RuIrSi<sub>2</sub> [P4/mmm, tetragonal] | DFT (LDA) (remark: doubtful: it includes the strain energy of another functional's geometry) | formation enthalpy: -0.5 eV/atom
CsCoMoCl<sub>6</sub> [F-43m, cubic] | r²SCAN+U | formation enthalpy: -1.3 eV/atom